Simulation summary

At the r2SCAN meta-GGA level, trigonal Hf3TaSn2B6 [P3m1] shows a mean surface energy of the equilibrium shape of 1.13 J/m², a share of the equilibrium shape on its main form of face of 61 %, a flatness of the equilibrium shape of 3.06, an elongation of the equilibrium shape of 1, a sphericity of the equilibrium shape of 0.74 and a formation energy of a 5 nm particle of -0.597 eV per atom.
At the r2SCAN meta-GGA level, rhombohedral La5Nd2O10 [R-3m] shows a mean surface energy of the equilibrium shape of 0.70 J/m², a flatness of the equilibrium shape of 1.27, an elongation of the equilibrium shape of 1, a sphericity of the equilibrium shape of 0.86 and a formation energy of a 5 nm particle of -3.454 eV per atom.
At the r2SCAN+rVV10 level, Sc2GeTe4 [Imma] shows a mean surface energy of the equilibrium shape of 0.47 J/m², a share of the equilibrium shape on its main form of face of 47 %, a flatness of the equilibrium shape of 1.22, an elongation of the equilibrium shape of 1.01, a sphericity of the equilibrium shape of 0.901 and a formation energy of a 5 nm particle of -0.872 eV per atom.
According to r2SCAN+rVV10, Bi2AsSe2 [C2/m] has a mean surface energy of the equilibrium shape of 0.47 J/m², a share of the equilibrium shape on its main form of face of 39 %, a flatness of the equilibrium shape of 1.69, an elongation of the equilibrium shape of 1.02, a sphericity of the equilibrium shape of 0.87 and a formation energy of a 5 nm particle of -0.176 eV per atom.
According to r2SCAN+rVV10, orthorhombic TlAgUS3 [Cmcm] has a mean surface energy of the equilibrium shape of 0.49 J/m², a share of the equilibrium shape on its main form of face of 37 %, a flatness of the equilibrium shape of 1.94, an elongation of the equilibrium shape of 1.01, a sphericity of the equilibrium shape of 0.84 and a formation energy of a 5 nm particle of -0.978 eV per atom.
At the r2SCAN+rVV10 level, triclinic Sc5Se7 [P-1] shows a mean surface energy of the equilibrium shape of 0.65 J/m², a share of the equilibrium shape on its main form of face of 28 %, a flatness of the equilibrium shape of 1.096, an elongation of the equilibrium shape of 1.08, a sphericity of the equilibrium shape of 0.86 and a formation energy of a 5 nm particle of -1.836 eV per atom.